DFT results

Within MACE-MPA-0 (machine-learned potential), BaPdPt2O6 (space group No. 65) is found to have a unit cell volume of 267.7 Å³, a number of atoms in the cell of 20 and a volume per atom of 13.39 Å³.
GaCrO3 (space group No. 12) was studied in r2SCAN+U, where its unit cell volume equals 211.6 Å³ and its number of atoms in the cell equals 20.
CsNaMg2P2 (space group No. 99) was studied in DFT (LDA), where its unit cell volume equals 152.6 Å³ and its number of atoms in the cell equals 6.
Within r2SCAN+rVV10, Ca3N (space group No. 164) is found to have a unit cell volume of 110.4 Å³ and a number of formula units Z of 1.